Computed values

| formula | symmetry | system | method | result |
|---|---|---|---|---|
| orthorhombic lanthanum scandium oxide La2Sc2O5 | Imma, no. 74 | (011) face, terminated by a half-occupied layer of Sc, with O beneath | DFT-r2SCAN | specific surface energy 1.38 J/m² |
| CaHgO2 | R-3m | - | DFT-HSE06 | calculated minimum direct band gap 4.21 eV; calculated band gap in the presence of spin-orbit coupling 3.70 eV |
| orthorhombic Ga3Nb3Ti3Zr2Hf | Cmm2, no. 35 | - | DFT-r2SCAN | average volume per atom 18.1 Å³/atom |
| tetragonal strontium silver lithium germanide SrAgLiGe2 | I-4m2, no. 119 | - | DFT-HSE06 | calculated bandgap energy 0.00 eV |